Tc$_{3}$ReTl$_{2}$O$_{16}$ (P$\bar{1}$, No. 2) was studied in r2SCAN+rVV10, where its volume of the conventional unit cell (Z = 2) equals 714.1 Å³.
tin disulfide (SnS$_{2}$) (Fd$\bar{3}$m, No. 227) was studied in DFT (r2SCAN), where its unit cell volume (48 atoms) equals 1138 Å³.
Within DFT (r2SCAN), CuSc$_{2}$Ge$_{2}$ (C2/m, No. 12) is found to have a cell volume V of 347.8 Å³ and a number of formula units Z of 4.
monoclinic HfO2 (P21/c) was studied in DFT-PBEsol, where its conventional cell volume (Z = 4) equals 137.0 Å³ and its volume per atom equals 11.42 Å³.
Within DFT-PBEsol, Mo$_{3}$Hf$_{4}$ (C2/m, No. 12) is found to have a volume of the conventional unit cell (14 atoms) of 255.5 Å³.
Within r2SCAN+U, TcMnCl$_{6}$ (P312, No. 149) is found to have a unit-cell volume (8 atoms) of 209.0 Å³.
GaIn$_{4}$As$_{4}$N (I4/m, No. 87) was studied in PET-MAD-S 1.6 (machine-learned potential), where its unit cell volume (20 atoms) equals 403.9 Å³.
Within DFT (r2SCAN), RuNi (P4/mmm, No. 123) is found to have a unit cell volume (2 atoms) of 24.09 Å³.
GeSSe (P3m1, No. 156) was studied in MACE-MPA-0+D3(BJ) (machine-learned potential), where its conventional cell volume (Z = 1) equals 62.96 Å³ and its volume per atom equals 20.99 Å³.
Within hybrid DFT (HSE06), SnNi$_{5}$ (R32, No. 155) is found to have a cell volume V (hexagonal axes) of 213.5 Å³ and a number of formula units Z of 3.
Within DFT-PBE, calcite calcium carbonate is found to have a cell volume (hexagonal axes, 30 atoms) of 380.1 Å³ and a volume per atom of 12.67 Å³.
RuLa$_{6}$I$_{10}$ (P$\bar{1}$, No. 2) was studied in r2SCAN+rVV10, where its unit cell volume equals 716.4 Å³ and its number of atoms in the cell equals 17.
beta-sodium disulfide was studied in hybrid DFT (HSE06), where its unit cell volume (8 atoms) equals 177.7 Å³.
Al4P2AsSb (I-4) was studied in AM05, where its unit-cell volume equals 369.5 Å³, its number of formula units Z equals 2 and its volume per atom equals 23.09 Å³.
SrCs$_{4}$I$_{6}$ (R$\bar{3}$c, No. 167) was studied in r2SCAN+rVV10, where its unit cell volume (hexagonal axes) equals 3358 Å³ and its number of atoms in the cell equals 66.
Within HSE06+D3, Al2TeSe (P-6m2) is found to have a cell volume V of 227.4 Å³ and a number of formula units Z of 2.